First-principles data

According to r2SCAN meta-GGA, ThB$_{12}$ [Fm$\bar{3}$m, no. 225] has a total magnetic moment of 0.00 μB per formula unit.
At the HISS level, YMn2Ge2 [I4/mmm] (remark: other calculations of this phase find no net moment) shows a total magnetic moment of 8.09 μB per formula unit.
At the r2SCAN meta-GGA level, FeCoNi [Pnma, no. 62] (remark: another spin order may be lower) shows a total magnetic moment of 5.24 μB per formula unit.
According to r2SCAN meta-GGA, IrCoPt2O6 [Cmmm] (remark: another spin order may be lower) has a total magnetic moment of 3.43 μB per formula unit.
According to DFT (PBEsol), Fe$_{2}$Co$_{3}$Ni$_{3}$ [P$\bar{4}$m2, no. 115] (remark: another spin order may be lower) has a total magnetic moment of 11.70 μB per formula unit.
According to r2SCAN meta-GGA, RhPS [R3, no. 146] has a total magnetic moment of 0.00 μB per formula unit.
According to HSE06 hybrid DFT, BaCeAuTe$_{3}$ [Cmcm, no. 63] (remark: another spin order may be lower) has a total magnetic moment of 1.00 μB per formula unit.
According to r2SCAN meta-GGA, ScTiN$_{2}$ [P4/mmm, no. 123] has a total magnetic moment of 0.00 μB per formula unit.
According to r2SCAN meta-GGA, Zr4AgC3 [P63/mmc] has a total magnetic moment of 0.73 μB per formula unit.
At the r2SCAN+rVV10 level, Rb$_{2}$AuI$_{7}$ [I4/mmm, no. 139] shows a total magnetic moment of 0.00 μB per formula unit.
According to DFT (PBEsol), K2AgNiF6 [Fm-3m] has a total magnetic moment of 1.00 μB per formula unit.
At the r2SCAN+rVV10 level, B$_{2}$TeO$_{6}$ [P$\bar{3}$, no. 147] shows a total magnetic moment of 0.00 μB per formula unit.
According to r2SCAN meta-GGA, Cu3In [P63/mmc] has a total magnetic moment of 0.00 μB per formula unit.
According to r2SCAN+rVV10, monoclinic HfO$_{2}$ [P2$_{1}$/c, no. 14] has a total magnetic moment of 0.00 μB per formula unit.
At the HSE06 hybrid DFT level, Ra$_{5}$Ga$_{6}$O$_{14}$ [Cmc2$_{1}$, no. 36] shows a total magnetic moment of 0.00 μB per formula unit.
According to r2SCAN+rVV10, Cs$_{3}$Bi$_{3}$PaSe$_{8}$ [R$\bar{3}$m, no. 166] has a total magnetic moment of 0.00 μB per formula unit.
At the r2SCAN meta-GGA level, Mg$_{4}$ZnSe$_{5}$ [Cmc2$_{1}$, no. 36] shows a total magnetic moment of 0.00 μB per formula unit.
At the DFT (PBE) level, WS2 [P21/m] shows a total magnetic moment of 0.00 μB per formula unit.
According to r2SCAN meta-GGA, Zr$_{4}$PtCd [P4/mmm, no. 123] has a total magnetic moment of 0.00 μB per formula unit.
At the r2SCAN meta-GGA level, CaAuAlO$_{4}$ [P2$_{1}$/c, no. 14] shows a total magnetic moment of 0.00 μB per formula unit.
At the DFT (PBE) level, MnNi$_{8}$Sb [P4/m, no. 83] shows a total magnetic moment of 0.00 μB per formula unit.
At the PBEsol+SOC level, Ti$_{4}$CrWGa$_{4}$ [P4/m, no. 83] (remark: another spin order may be lower) shows a total magnetic moment of 2.52 μB per formula unit.
At the r2SCAN+rVV10 level, K2NiBr6 [P63mc] shows a total magnetic moment of 0.00 μB per formula unit.
According to HSE06 hybrid DFT, HfSi$_{53}$ [F$\bar{4}$3m, no. 216] has a total magnetic moment of 0.00 μB per formula unit.
At the r2SCAN+rVV10 level, HgCd$_{4}$Se$_{5}$ [P3m1, no. 156] shows a total magnetic moment of 0.00 μB per formula unit.
At the r2SCAN meta-GGA level, Li$_{5}$CuAl$_{2}$ [R3m, no. 160] shows a total magnetic moment of 0.00 μB per formula unit.
According to HISS, MgMnBi$_{2}$S$_{4}$Br$_{2}$ [C2/m, no. 12] (remark: not the ground state) has a total magnetic moment of 5.0 μB per formula unit.
At the r2SCAN meta-GGA level, Ag7CdCr8Hf8S32 [Fmm2] (remark: the magnetic order is undecided) shows a total magnetic moment of 24.40 μB per formula unit.
At the WC level, Fe3Pt5 [Pm] (remark: another spin order may be lower) shows a total magnetic moment of 9.96 μB per formula unit.
According to HSE06+D3, Tl$_{3}$AsTeS$_{2}$ [P2$_{1}$2$_{1}$2$_{1}$, no. 19] has a total magnetic moment of 0.00 μB per formula unit.
At the r2SCAN meta-GGA level, GdTi$_{4}$Fe$_{5}$ [P4/m, no. 83] shows a total magnetic moment of 2.58 μB per formula unit.
At the r2SCAN+rVV10 level, CsLa2AgSe4 [R3m] shows a total magnetic moment of 0.00 μB per formula unit.